Formula & Symmetry & System & Method & Result \\
\hline
YSc2AlN4 & Pmmm & - & PET-OMAD-S (machine-learned potential) & polycrystalline shear modulus in the Voigt-Reuss-Hill approximation 135.3 GPa; Young's modulus (Voigt–Reuss–Hill average) 330.0 GPa; VRH Poisson's ratio 0.219; aggregate compressional wave velocity V$_P$ 8.843 km/s; polycrystalline shear wave velocity 5.302 km/s; elastic Debye temperature θ$_D$ 778.4 K \\
IrIn$_4$ intermetallic & Im$\bar{3}$m, #229 & in the unit cell of FeIn$_4$ & PET-OMat-S (machine-learned potential) & polycrystalline shear modulus in the Voigt-Reuss-Hill approximation 41.01 GPa; Young's modulus (Voigt–Reuss–Hill average) 108.3 GPa; elastic stiffness coefficient c$_{11}$ 148.6 GPa; elastic stiffness coefficient c$_{12}$ 75.97 GPa; elastic stiffness coefficient c$_{44}$ 44.49 GPa; VRH Poisson's ratio 0.320 \\